Computed values

According to HSE06 + SOC, electrons as charge carriers in InSiTe3 [P-31m] has a S (300 K, doping 1e+18 cm⁻³) of -473 uV/K, a S (300 K, doping 1e+19 cm⁻³) of -277 uV/K, a S (300 K, doping 1e+20 cm⁻³) of -102 uV/K and a S (300 K, doping 1e+21 cm⁻³) of -31 uV/K. According to HISS+SOC, the (100) surface of CdZn4Te5 [I-4] (19.4 Å film) has a calculated band gap of 2.14 eV.